* Mg2In2Se5 in P-3m1, In on Se's site, site 2d at 1/3 2/3 0.4: r2SCAN+rVV10 with HSE06 band edges (remark: further charges may be stable) transition level above valence band (+1/0) 0.92 eV, transition level below conduction band (+1/0) 0.53 eV, transition level above valence band (0/-1) 1.00 eV, transition level below conduction band (0/-1) 0.44 eV
* AlN in P4₂/mnm, Si_Al center: HSE06 (remark: further charges may be stable) transition level above valence band (+1/-1) 5.10 eV, transition level below conduction band (+1/-1) 0.11 eV
* ordered Cd₀.₇₅Zn₀.₂₅Te in I4̄2m, V_Te center: DD-RSH-CAM transition level above valence band (+2/0) 1.01 eV, transition level below conduction band (+2/0) 1.11 eV, transition level above valence band (0/-2) 1.91 eV, transition level below conduction band (0/-2) 0.21 eV
* Ag3NSeO3 in R3c, Ag vacancy: r2SCAN with HSE06 band edges transition level above valence band (+1/0) 0.47 eV, transition level below conduction band (+1/0) 1.39 eV
* B₄C in Cm, S_C center, Wyckoff position 2a (0.2, 0, 0.99): HSE06 transition level above valence band (+2/0) 1.86 eV, transition level below conduction band (+2/0) 1.93 eV, transition level above valence band (0/-1) 3.09 eV, transition level below conduction band (0/-1) 0.70 eV, transition level above valence band (-1/-2) 3.27 eV, transition level below conduction band (-1/-2) 0.52 eV
* Cu₂CdGeTe₃S in Cm, Mg_Cu center: HSE06 transition level above valence band (+1/0) 0.74 eV, transition level below conduction band (+1/0) 0.02 eV
* t-ZrO₂, Wᵢ center: HSE06 transition level above valence band (+6/+5) 2.39 eV, transition level below conduction band (+6/+5) 3.32 eV, transition level above valence band (+5/+4) 2.51 eV, transition level below conduction band (+5/+4) 3.21 eV, transition level above valence band (+4/+2) 2.95 eV, transition level below conduction band (+4/+2) 2.77 eV
* alpha-quartz SiO2 in P3221, Al on Si's site next to Mg on Si's site: PBE0 (remark: the host may rearrange around Al_Si–Mg_Si(+1); the host may rearrange around Al_Si–Mg_Si(0)) transition level above valence band (+1/0) 1.54 eV